DFT results

Within r2SCAN, cubic Cr3 N1 Rh1 (Pm-3m, cubic) is found to have a vib. free energy (50 K) of 51 meV per atom, a vib. free energy (100 K) of 49 meV per atom, a vib. free energy (200 K) of 36 meV per atom, a vib. free energy (298 K) of 13 meV per atom, a vib. free energy (600 K) of -94 meV per atom and a vib. free energy (1000 K) of -294 meV per atom.

Sc3MgC (Pm-3m) was studied in r2SCAN, where its vib. free energy (50 K) equals 45 meV per atom, its vib. free energy (100 K) equals 44 meV per atom, its vib. free energy (200 K) equals 32 meV per atom, its vib. free energy (298 K) equals 11 meV per atom, its vib. free energy (600 K) equals -95 meV per atom and its vib. free energy (1000 K) equals -293 meV per atom.

Within r2SCAN, orthorhombic Cu2 Ge1 S2 Se1 (Imm2, orthorhombic) is found to have a vib. free energy (50 K) of 34 meV per atom, a vib. free energy (100 K) of 30 meV per atom, a vib. free energy (200 K) of 12 meV per atom, a vib. free energy (298 K) of -18 meV per atom, a vib. free energy (600 K) of -149 meV per atom and a vib. free energy (1000 K) of -382 meV per atom.

Within r2SCAN, CeRu4As12 (Im-3) is found to have a vib. free energy (50 K) of 35 meV per atom, a vib. free energy (100 K) of 32 meV per atom, a vib. free energy (200 K) of 16 meV per atom, a vib. free energy (298 K) of -10 meV per atom, a vib. free energy (600 K) of -133 meV per atom and a vib. free energy (1000 K) of -355 meV per atom.

Within r²SCAN+rVV10, tetragonal Ni2 Se4 W1 (I-42m, tetragonal) is found to have a vib. free energy (50 K) of 29 meV per atom, a vib. free energy (100 K) of 24 meV per atom, a vib. free energy (298 K) of -32 meV per atom, a vib. free energy (600 K) of -176 meV per atom and a vib. free energy (1000 K) of -427 meV per atom.

MgMnTiS4 (Imma) was studied in r2SCAN, where its vib. free energy (50 K) equals 39 meV per atom, its vib. free energy (100 K) equals 37 meV per atom, its vib. free energy (200 K) equals 22 meV per atom, its vib. free energy (298 K) equals -3 meV per atom, its vib. free energy (600 K) equals -120 meV per atom and its vib. free energy (1000 K) equals -335 meV per atom.

Within r2SCAN, Cs2CaH4 (I4/mmm) is found to have a vib. free energy (50 K) of 78 meV per atom, a vib. free energy (100 K) of 74 meV per atom, a vib. free energy (200 K) of 58 meV per atom, a vib. free energy (298 K) of 35 meV per atom, a vib. free energy (600 K) of -67 meV per atom and a vib. free energy (1000 K) of -256 meV per atom.

Within r2SCAN, alpha-cristobalite-type beryllium fluoride is found to have a vib. free energy (50 K) of 86 meV per atom, a vib. free energy (100 K) of 84 meV per atom, a vib. free energy (200 K) of 75 meV per atom, a vib. free energy (298 K) of 60 meV per atom, a vib. free energy (600 K) of -17 meV per atom and a vib. free energy (1000 K) of -173 meV per atom.

Co(HSeO3)2·2H2O (P21/c) was studied in r²SCAN+U+rVV10, where its vib. free energy (50 K) equals 154 meV per atom, its vib. free energy (100 K) equals 152 meV per atom, its vib. free energy (200 K) equals 144 meV per atom, its vib. free energy (298 K) equals 130 meV per atom, its vib. free energy (600 K) equals 61 meV per atom and its vib. free energy (1000 K) equals -77 meV per atom.

Within r2SCAN, monoclinic F2 Na1 O2 V1 (P21, monoclinic) is found to have a vib. free energy (50 K) of 63 meV per atom, a vib. free energy (100 K) of 61 meV per atom, a vib. free energy (200 K) of 50 meV per atom, a vib. free energy (298 K) of 31 meV per atom, a vib. free energy (600 K) of -64 meV per atom and a vib. free energy (1000 K) of -246 meV per atom.

Within r2SCAN, Sm2Ta2O7Cl2 (C2/m) is found to have a vib. free energy (50 K) of 59 meV per atom, a vib. free energy (100 K) of 57 meV per atom, a vib. free energy (200 K) of 46 meV per atom, a vib. free energy (298 K) of 26 meV per atom, a vib. free energy (600 K) of -70 meV per atom and a vib. free energy (1000 K) of -255 meV per atom.

orthorhombic MgMn2O4 (magnesium manganite) (Imma, orthorhombic) was studied in r²SCAN+U, where its vib. free energy (50 K) equals 72 meV per atom, its vib. free energy (100 K) equals 72 meV per atom, its vib. free energy (200 K) equals 66 meV per atom, its vib. free energy (298 K) equals 53 meV per atom, its vib. free energy (600 K) equals -20 meV per atom and its vib. free energy (1000 K) equals -173 meV per atom.